Calculated properties

r²SCAN run on PrB2O4Cl (P-1) finished: unit cell volume (16 atoms) = 212.3 Å³